- TiTeSe₄ in C2/m, #12: HSE06 computed electronic band gap of a single layer 0.69 eV
- strontium tetrachloroaluminate in P2/c, #13: HSE06 computed electronic band gap of a single layer 7.07 eV
- TaNi₂TeSe in Pnma, #62: r2SCAN+rVV10 computed electronic band gap of a single layer 0.00 eV
- UAs₂O₆ in C2/m, #12: HSE06 computed electronic band gap of a single layer 3.73 eV
- gadolinium iridium bromide GdIrBr₆ in C2, #5: HSE06 computed electronic band gap of a single layer 3.51 eV
- FePdTe4 in P2/m: r2SCAN+rVV10 computed electronic band gap of a single layer 0.00 eV
- Sn3TeSeS in P21/m: HSE06 computed electronic band gap of a single layer 1.50 eV